First-principles data

- ullmannite-type PdSbTe: r2SCAN volume of the conventional unit cell 288.7 Å³, number of formula units Z 4